[r2SCAN+rVV10 with HSE06 band edges] rhombohedral CsTmS2 (space group R-3m), missing Cs atom (V(Cs)) (remark: further charges may be stable): unpaired electron count at charge 0 = 1, unpaired electron count at charge -1 = 0.00
[r2SCAN+rVV10 with HSE06 band edges] rhombohedral Na4HgP2 (space group R-3m), missing P atom (V(P)): unpaired electron count at charge +1 = 0.00, unpaired electron count at charge 0 = 1
[r2SCAN with HSE06 band edges] orthorhombic Ga3Al2P3S3 (space group Pmm2), S-site N (N(S)), Wyck. 2h, x/a = 0.5, y/b = 0.34, z/c = 0.73 (remark: further charges may be stable): unpaired electron count at charge 0 = 1, unpaired electron count at charge -1 = 0.00
[r2SCAN with HSE06 band edges] monoclinic TiSi2O6 (space group C2/c), missing Si atom (V(Si)): unpaired electron count at charge +2 = 0.00, unpaired electron count at charge +1 = 1, unpaired electron count at charge 0 = 0.00, unpaired electron count at charge -1 = 1, unpaired electron count at charge -2 = 0.00, unpaired electron count at charge -3 = 1
[r2SCAN+rVV10 with HSE06 band edges] Zr2SeS3 (space group C2/m), interstitial Zr (remark: further charges may be stable): unpaired electron count at charge +4 = 0.00, unpaired electron count at charge +3 = 1, unpaired electron count at charge +2 = 0.00
[r2SCAN with HSE06 band edges] rhombohedral BaZrO3 (barium zirconium oxide) (space group R-3c), missing Ba atom (V(Ba)): unpaired electron count at charge -1 = 1, unpaired electron count at charge -2 = 0.00
[r2SCAN with HSE06 band edges] monoclinic Ba2CaUO6 (space group C2/m), O-site F (F(O)), crystallographic site 4i, (x, y, z) = (0.27, 0, 0.19): unpaired electron count at charge +1 = 0.00, unpaired electron count at charge 0 = 1
[r2SCAN with HSE06 band edges] orthorhombic NaRhZrO4 (space group Imma), missing Zr atom (V(Zr)): unpaired electron count at charge -1 = 3, unpaired electron count at charge -2 = 2, unpaired electron count at charge -3 = 1, unpaired electron count at charge -4 = 0.00
[r2SCAN with HSE06 band edges] K2Cd(SeO3)2 (space group R-3m), K on Cd's site (remark: further charges may be stable): unpaired electron count at charge 0 = 1, unpaired electron count at charge -1 = 0.00
[r2SCAN+rVV10 with HSE06 band edges] InSbSe (space group Cm), Se vacancy, site 2a at 0.89 0 0.22 (remark: further charges may be stable): unpaired electron count at charge 0 = 0.00, unpaired electron count at charge -1 = 1
[r2SCAN with HSE06 band edges] orthorhombic Mg2GaPN4 (space group Pmn2_1), antisite Ga on the N sublattice (Ga(N)), 4b site (0.22, 0.81, 0.09) (remark: further charges may be stable): unpaired electron count at charge -2 = 0.00
[r2SCAN+rVV10 with HSE06 band edges] tetragonal Ag2CdSiTe4 (space group I-42m), missing Te atom (V(Te)): unpaired electron count at charge +2 = 0.00, unpaired electron count at charge 0 = 0.00, unpaired electron count at charge -1 = 1, unpaired electron count at charge -2 = 0.00
[r2SCAN with HSE06 band edges] Mg5CdO6 (space group C2/m), F on O's site, site 8j at 0.24 0.18 0.24 (remark: further charges may be stable): unpaired electron count at charge +1 = 0.00, unpaired electron count at charge 0 = 1
[r2SCAN with HSE06 band edges] MnP4 (space group Cc), Ge on P's site, site 4a at 0.03 0.42 0.76 (remark: further charges may be stable): unpaired electron count at charge 0 = 1, unpaired electron count at charge -1 = 0.00
[r2SCAN with HSE06 band edges] monoclinic RbZn(HSeO3)2Cl (space group P2/c), O interstitial (O(i)): unpaired electron count at charge +2 = 2, unpaired electron count at charge +1 = 1, unpaired electron count at charge 0 = 0.00, unpaired electron count at charge -1 = 1, unpaired electron count at charge -2 = 0.00
[r2SCAN with HSE06 band edges] rhombohedral BaSnF6 (barium hexafluorostannate) (space group R-3), missing F atom (V(F)): unpaired electron count at charge +1 = 0.00, unpaired electron count at charge 0 = 1, unpaired electron count at charge -1 = 0.00
[r2SCAN with HSE06 band edges] orthorhombic Ag3PS4 (silver orthothiophosphate) (space group Pmn2_1), missing S atom (V(S)), 4b site (0.22, 0.66, 0.57) (remark: further charges may be stable): unpaired electron count at charge +2 = 0.00, unpaired electron count at charge +1 = 1, unpaired electron count at charge 0 = 0.00
[r2SCAN with HSE06 band edges] rhombohedral Mg3TeO6 (magnesium orthotellurate) (space group R3), antisite Mg on the Te sublattice (Mg(Te)) (remark: further charges may be stable): unpaired electron count at charge -2 = 2, unpaired electron count at charge -3 = 1, unpaired electron count at charge -4 = 0.00
[r2SCAN with HSE06 band edges] CaIrO3-type magnesium metagermanate, Mg interstitial (Mg(i)): unpaired electron count at charge +2 = 0.00, unpaired electron count at charge +1 = 1, unpaired electron count at charge 0 = 0.00
[r2SCAN with HSE06 band edges] trigonal CaCu2S2 (space group P-3m1), Ca-site La (La(Ca)) (remark: further charges may be stable): unpaired electron count at charge +1 = 0.00, unpaired electron count at charge 0 = 1
[r2SCAN with HSE06 band edges] rhombohedral Sr3InRhO6 (space group R-3c), O-site F (F(O)) (remark: further charges may be stable): unpaired electron count at charge +1 = 0.00, unpaired electron count at charge 0 = 1, unpaired electron count at charge -1 = 0.00
[r2SCAN with HSE06 band edges] monoclinic K4B10O15(OH)4 (space group C2/c), missing K atom (V(K)), site (0.22, 0.39, 0.35), multiplicity 8, Wyckoff letter f (remark: further charges may be stable): unpaired electron count at charge 0 = 1, unpaired electron count at charge -1 = 0.00
[r2SCAN with HSE06 band edges] cubic TaRuAs (space group F-43m), missing As atom (V(As)): unpaired electron count at charge +1 = 0.00, unpaired electron count at charge 0 = 1, unpaired electron count at charge -3 = 2
[r2SCAN with HSE06 band edges] ZrO2 (space group Pca21), Cl on O's site, site 4a at 0.13 0.43 0.36 (remark: further charges may be stable): unpaired electron count at charge +1 = 0.00, unpaired electron count at charge 0 = 1, unpaired electron count at charge -1 = 0.00